[DFT-r2SCAN] INiO6Sc (space group P-31c, No. 163): first-neighbor distance r(I–O) = 1.89 Å, first-neighbor distance r(Sc–O) = 2.10 Å, first-neighbor distance r(Ni–O) = 2.14 Å
[DFT-r2SCAN] INi2Si2Y3 (space group P63/mmc, No. 194): ΔH_f = -0.98 eV per atom